Simulation summary

1. Li2O (space group Pnma): derived from AFQMC on cohesion (with the RPA's size correction) correlation component E_coh^corr of the cohesive energy 1.41 eV atom⁻¹